First-principles data

## BaRhBiO6 in P-31m
PBEsol+DMFT results
electronic specific heat coefficient: 4.644 mJ/(mol K²)

## ZrV2Ga4 in I4/mmm, tetragonal
PBEsol+DMFT results
electronic specific heat coefficient: 5.474 mJ/(mol K²)

## RuPt3, (110) surface slab, about 10 Å thick ({100} on the underlying cubic axes)
PBEsol+DMFT results
electronic specific heat coefficient: 15.132 mJ/(mol K²)

## Fe3Al2 in Fdd2, -0.8% biaxial strain in the (010) plane
PBEsol+DMFT results
electronic specific heat coefficient: 56.85 mJ/(mol K²)

## Co2Ag2Cu in R3m, rhombohedral
PBEsol+DMFT results
electronic specific heat coefficient: 118.55 mJ/(mol K²)

## TiNiB4 in Cmmm, orthorhombic
PBEsol+DMFT results
electronic specific heat coefficient: 3.546 mJ/(mol K²)

## Co3Al4 in I4/mmm, tetragonal
PBEsol+DMFT results
electronic specific heat coefficient: 60.179 mJ/(mol K²)

## TiCo2In in Fm-3m, cubic
PBEsol+DMFT results
electronic specific heat coefficient: 28.672 mJ/(mol K²)

## Pd10AlGaAs2 in I4/mmm
PBEsol+DMFT results
electronic specific heat coefficient: 4.51 mJ/(mol K²)

## TiIr2Al in Fm-3m, cubic
PBEsol+DMFT results
electronic specific heat coefficient: 13.972 mJ/(mol K²)

## Ni4Au in R-3m, rhombohedral, at 4 GPa
PBEsol+DMFT results
electronic specific heat coefficient: 123.40 mJ/(mol K²)

## MoCo2 in Immm, orthorhombic, +2% biaxial strain in the (001) plane
PBEsol+DMFT results
electronic specific heat coefficient: 23.148 mJ/(mol K²)